First-principles data

crystal  space group  method  result
Sc2Pt3Zn2  C2/m  r2SCAN meta-GGA  magnitude of the Zn quadrupole coupling constant 19.7 MHz; highest Zn NQR frequency 5.74 MHz
C17H14N4OS  P-1  r2SCAN+rVV10  magnitude of the S quadrupole coupling constant 37.4 MHz; highest S NQR frequency 20.5 MHz
TaNbP  Pnma  r2SCAN meta-GGA  magnitude of the Nb quadrupole coupling constant 8.54 MHz; highest Nb NQR frequency 1.42 MHz; principal EFG component V_zz at the P site 2.67 ×10²¹ V/m²; (V_xx − V_yy)/V_zz at the P site 0.38
Y8Zn2In  C2/m  r2SCAN meta-GGA  magnitude of the In quadrupole coupling constant 107 MHz; highest In NQR frequency 17.7 MHz
SrCaAgAu  Amm2  r2SCAN meta-GGA  magnitude of the Ca quadrupole coupling constant 0.988 MHz; highest Ca NQR frequency 0.211 MHz; principal EFG component V_zz at the Ag site 7.70 ×10²¹ V/m²; (V_xx − V_yy)/V_zz at the Ag site 0.02
CaRu2Al10  Cmcm  r2SCAN meta-GGA  magnitude of the Ru quadrupole coupling constant 35.9 MHz; highest Ru NQR frequency 10.3 MHz
TiW4Cr  C2/m  r2SCAN meta-GGA  magnitude of the Cr quadrupole coupling constant 0.905 MHz; highest Cr NQR frequency 0.496 MHz
Ca2Pd2Al  Immm  r2SCAN meta-GGA  magnitude of the Pd quadrupole coupling constant 173 MHz; highest Pd NQR frequency 50.1 MHz; principal EFG component V_zz at the Al site 2.85 ×10²¹ V/m²; (V_xx − V_yy)/V_zz at the Al site 0.49; magnitude of the Al quadrupole coupling constant 10.1 MHz; highest Al NQR frequency 2.91 MHz
Sc3Mg2Ru  P4/mmm  r2SCAN meta-GGA  magnitude of the Ru quadrupole coupling constant 48.6 MHz; highest Ru NQR frequency 14.6 MHz
La2Ir3PdSb4  P-4m2  r2SCAN meta-GGA  magnitude of the Pd quadrupole coupling constant 21.6 MHz; highest Pd NQR frequency 6.48 MHz
KCmS2  R-3m  r2SCAN+rVV10  magnitude of the S quadrupole coupling constant 0.043 MHz; highest S NQR frequency 0.024 MHz
HgH2SCl2  Cmc21  r2SCAN+rVV10  magnitude of the S quadrupole coupling constant 17.1 MHz; highest S NQR frequency 9.59 MHz; principal EFG component V_zz at the Cl site 9.70 ×10²¹ V/m²; (V_xx − V_yy)/V_zz at the Cl site 0.76; magnitude of the Cl quadrupole coupling constant 19.2 MHz; highest Cl NQR frequency 10.5 MHz
C14H13CoNO7  P-1  r2SCAN+rVV10  magnitude of the Co quadrupole coupling constant 109 MHz; highest Co NQR frequency 22.0 MHz
Sc3GeN  Cmcm  r2SCAN meta-GGA  magnitude of the N quadrupole coupling constant 0.320 MHz; highest N NQR frequency 0.306 MHz
MnZrSe3  C2/m  r2SCAN meta-GGA  magnitude of the Zr quadrupole coupling constant 5.96 MHz; highest Zr NQR frequency 1.78 MHz
MoPd4Pt4  I4/mmm  r2SCAN meta-GGA  magnitude of the Pd quadrupole coupling constant 75.2 MHz; highest Pd NQR frequency 22.3 MHz